tetragonal V$_4$Si$_3$GeS$_4$ (I$\bar{4}$2m) by rVV10 -> calculated band gap 0.00 eV
cubic Ba$_2$CoTeO$_6$ (Fm$\bar{3}$m), evaluated at temperature T = 600 K by r2SCAN+U -> median free path (heat carriers) 11 nm, median speed (heat carriers) 2.9 km/s, median lifetime (heat carriers) 3.6 ps
tetragonal Sr$_2$HfGeO$_6$ (P4/mmm) by r²SCAN -> bulk modulus 178 GPa
trigonal Er$_3$CSe$_2$ (P$\bar{3}$m1) by r²SCAN -> formation energy -1.62 eV per atom
monoclinic BaSiP$_2$O$_8$ (C2/m) by r²SCAN -> volume 12.5 Å³ per atom
hexagonal Sc$_3$NiAl$_3$Ge$_2$ (P$\bar{6}$2m) by r²SCAN -> formation energy -0.79 eV per atom
Ag2In2TeSe3 (C2), Mg on In's site by r2SCAN+rVV10 with HSE06 band edges -> transition level above valence band (0/-1) 0.05 eV, transition level below conduction band (0/-1) 0.88 eV
triclinic C$_{20}$H$_{20}$CdN$_2$O$_8$ (P$\bar{1}$) by HSE06 -> calculated least direct gap 2.64 eV, calculated band gap with spin-orbit coupling 2.63 eV